First-principles data

We ran r2SCAN+rVV10 on FrTbCdSe3 (space group Cmcm) and found that its average electron effective mass is 0.27 mₑ. When C16H16ClNO2S (space group P-1) is calculated with r2SCAN+rVV10, the average electron effective mass is 4.40 mₑ. When Cs3Ca2I7 (space group I4/mmm) is calculated with r2SCAN+rVV10, the average electron effective mass is 0.62 mₑ. When CaTeF6 (space group C2/m) is calculated with r²SCAN, the average electron effective mass is 1.60 mₑ. We ran r²SCAN on skutterudite ThOs4As12 and found that its average electron effective mass is 1.00 mₑ. When KSr2AcS4 (space group P2/m) is calculated with r2SCAN+rVV10, the average electron effective mass is 0.50 mₑ. We ran r2SCAN+rVV10 on K2MgPa2Se6 (space group C2/m) and found that its average electron effective mass is 3.60 mₑ. When MgSnSb2O8 (space group C2/m) is calculated with r2SCAN-L, the average electron effective mass is 0.31 mₑ. When Ni2Ge(BO3)2 (space group R-3) is calculated with r2SCAN+U+rVV10, the average electron effective mass is 12.00 mₑ. When CsPmCr2O8 (space group P-3m1) is calculated with r²SCAN, the average electron effective mass is 1.90 mₑ. We ran r²SCAN on Cs6TaNbTe8 (space group P-43m) and found that its average electron effective mass is 0.92 mₑ. When silica (space group C222) is calculated with r²SCAN, the average electron effective mass is 0.63 mₑ. Measurements on SiO2 (amorphous) find an electron mass of 0.5 m_e (film, tunnelling effective mass, thermally grown thin oxide, Fowler-Nordheim tunnelling). When aluminum monoxycarbide (space group I-42d) is calculated with SCAN+rVV10, the average electron effective mass is 0.37 mₑ. We ran r²SCAN on Mn2Hf3S8 (space group C2/m) and found that its average electron effective mass is 0.73 mₑ. When Sc2AlNbO7 (space group C2/m) (C2/m ordered phase, 100% dissimilar pairs) is calculated with SCAN, the average electron effective mass is 1.95 mₑ. We ran SCAN+rVV10 on Sr4PBiO (space group I4mm) and found that its average electron effective mass is 0.25 mₑ.